Computed values

compound & space group & system & theory & remark & result \\
\hline
AcSbS & P4/nmm & - & r2SCAN+rVV10 & - & volume-specific absorption cross-section σ_abs/V of a small sphere in H₂O (400–700 nm) 30 μm²/μm³; volume-specific absorption cross-section σ_abs/V of a small sphere in H₂O (700–1350 nm) 4.6 μm²/μm³ \\
CrCoNi2 & #119 & - & DFT (r2SCAN) & - & width of the hyperbolic region 0.00 eV; average interband ε₂ between 800 and 2500 nm 50 \\
CeOCl & #129 & at T = 600 K & r2SCAN+U & - & κ_lat (a axis) 3.3 W m⁻¹ K⁻¹; b-direction phonon thermal conductivity kph 3.3 W m⁻¹ K⁻¹; c-axis lattice thermal conductivity 1.1 W m⁻¹ K⁻¹ \\
VSnO4 & #113 & m/n superlattice, m = 2, n = 2 & MACE-MPA-0 (machine-learned potential) & - & V/N 11 Å³ per atom \\
LaYAg2Sn2 & P3m1 & - & hybrid DFT (HSE06) & - & calculated E_gap with SO coupling 0.00 eV \\
Fe3PO7 & #160 & keeping the Ni3PO7 lattice & PBEsol+DMFT & - & max. long-lived d moment (PM state) 4.653 μB; largest instantaneous d-electron local moment 4.684 μB \\
C5H9Cl5MoNO2 & #4 & - & r2SCAN+rVV10 & - & distance to the convex hull 144 meV per atom; crystal binding energy relative to isolated atoms 4.21 eV/atom; ρ_calc 2.17 g/cm^3 \\
ScTiCo4 & #216 & - & DFT (r2SCAN) & - & bulk modulus K 156 GPa \\
Sc6RhTe2 & P-62m & - & DFT (r2SCAN) & - & Vzz(Rh) 13.1 ×10²¹ V/m²; rhodium electric field gradient (EFG) asymmetry parameter 0.00; Vzz(Te) -8.89 ×10²¹ V/m²; tellurium electric field gradient (EFG) asymmetry parameter 0.00 \\
Y2Fe2Ni15 & #166 & - & DFT (r2SCAN) & - & density of states at the Fermi level 0.91 per eV per atom \\
Ag3Al5 & #25 & - & EAM (force field) & - & frequency of the lowest Γ-point optical mode (negative values denote imaginary frequencies) 75.96 cm^-1 \\
InGa3N4 & #215 & Ce atom occupying an In lattice site & r2SCAN with HSE06 band edges & further charges may be stable & emission FWHM at 300 K for hole capture in charge state 0 0.39 eV \\
Zr3Pd4P4 & #71 & - & DFT (r2SCAN) & - & real permittivity ε′ at 633 nm 5.3; ε2 at 633 nm 19 \\
BaFe2(P2O7)F2 & Pmmn & - & r2SCAN+U & - & n-type DOS effective mass 8.3 m0; CB effective density of states at 300 K 6e+20 cm⁻³; CB1–CB2 separation within the CBM spin channel 0.00 eV; hole density-of-states effective mass 34 m0; NV (300 K) 5e+21 cm⁻³; valence-band separation Ev1 − Ev2 within the VBM spin channel 0.00 eV \\
Sc2HfRh4Zn & #166 & - & DFT (r2SCAN) & - & abs(CQ) for Hf 88.3 MHz; highest-frequency Hf NQR line 18.9 MHz; Vzz(Zn) 0.03 ×10²¹ V/m² \\
S2O6I2F2 & #19 & - & r2SCAN+rVV10 & - & E_f -1.2 eV/atom \\